Calculated properties

Within HSE06 + SOC, valence-band holes in orthorhombic Sc₂CaO₄ (Cmcm, orthorhombic) is found to have a 900 K Seebeck coefficient when doped to 1e+18 carriers per cubic centimeter of 777 μV K⁻¹, a 900 K Seebeck coefficient when doped to 1e+19 carriers per cubic centimeter of 578 μV K⁻¹, a 900 K Seebeck coefficient when doped to 1e+20 carriers per cubic centimeter of 381 μV K⁻¹ and a 900 K Seebeck coefficient when doped to 1e+21 carriers per cubic centimeter of 194 μV K⁻¹.

Within HSE06, La on Hg's site in CuHg2AlSe4 (I-4) (site 2c at 0 0.5 0.25) is found to have a trap level E_t − E_v (+/0) of 0.87 eV and a trap depth E_c − E_t (+/0) of 0.00 eV.

Within r²SCAN+D3(BJ)-ATM, trigonal Nb₂InK₃O₈ (P3̄m1, trigonal) is found to have a calculated bandgap energy of 4.87 eV.

monoclinic Ti₂La₂O₅Se₂ (C2/m, monoclinic) was studied in r²SCAN + SOC (remark: The undoped crystal's own electrons and holes change the coefficient by 10 μV/K or more up to 10¹⁸ per cm³ at 900 K, and the second set's often at heavier doping and lower temperature too. Those values hang on the gap, and on giving electrons and holes the same relaxation time. r2SCAN usually makes a gap too narrow. HSE06 gives these bands a gap of 1.50 eV), where its intrinsic electron or hole concentration at 600 K equals 4.1e+16 per cm³ and its intrinsic electron or hole concentration at 900 K equals 1.1e+18 per cm³.

Within r2SCAN, CaBiO2I (Cmcm) is found to have an average volume per atom of 21.7 Å³ per atom.

cubic Co₂LiGe (Fm3̄m, cubic) was studied in PBEsol+DMFT, where its maximum dynamically screened moment of a d shell in the paramagnetic state equals 0.146 μB, its highest instantaneous on-site magnetic moment of the d electrons equals 1.365 μB and its quasiparticle mass enhancement factor m*/m_b equals 1.467.

N_Ge at the NiGe(001)/Ge(001) interface (1.03×10¹⁴ per cm²) was studied in r2SCAN (remark: another sort of site lies lower; the Fermi level reaches a band edge; an idealized interface; this method failed its lab check), where its ΔSBH for electrons (doped − undoped) equals -0.08 eV.

Within r2SCAN, hexagonal SnZnY (P6₃/mmc, hexagonal) is found to have a highest phonon frequency ω_max of 213 cm-1, a mean phonon frequency of 133 cm-1, a θ_D (from mean phonon frequency) of 255 K, a largest gap in the phonon spectrum of 0 cm-1, an energy of zero-point lattice vibrations of 24.7 meV/atom and a constant-volume specific heat capacity at 298 K of 0.264 J/g·K.

triclinic NpGaRb₂Cl₆ (P1̄, triclinic) was studied in HSE06, where its calculated bandgap energy equals 3.53 eV.

triclinic Bi₂K₂O₅ (P1, triclinic) was studied in PBEsol (remark: doubtful), where its average volume per atom equals 19.7 Å³ per atom.

The Zn-Ca pair (ZnGa–CaGa) in α-GaN was studied in HSE06, where its trap level E_t − E_v (-/2-) equals 1.37 eV and its trap depth E_c − E_t (-/2-) equals 1.83 eV.

Within r2SCAN, the (001) facet of orthorhombic SnPdLaGe (Cmcm, orthorhombic) (terminated by SnPdLaGe over SnPdLaGe) is found to have a work function Φ of 3.97 eV.

Within HSE06, monoclinic Y₂InSc₂N₅ (C2/m, monoclinic) is found to have a calculated bandgap energy of 1.75 eV.

monoclinic FeGeTe₃ (P2₁/m, monoclinic) was studied in r²SCAN+rVV10, where its largest atom-resolved magnetic moment equals 2.97 μB, its spontaneous magnetization equals 0.00 T, its spin polarization ratio at the Fermi energy (absolute value) equals 0.00 % and its ferromagnetic stabilization energy relative to the lowest competing magnetic order equals -33 meV per magnetic atom.

Within r²SCAN+rVV10, Li(110) on CoSi2(111) (fluorite structure) is found to have an interfacial separation of 1.63 Å.

Ba2Zr3O8 (C2/m) (at 600 K) was studied in r2SCAN, where its κ_lat equals 2.5 W/m-K, its κ_lat without phonon-isotope scattering equals 2.5 W/m-K, its κ_L at 100 nm grain size equals 2.0 W/m-K, its lattice component of thermal diffusivity equals 1.1 mm²/s, its C_V/V equals 2.34 MJ/(m³ K) and its C_v-weighted anharmonic phonon linewidth as % of frequency equals 5.8.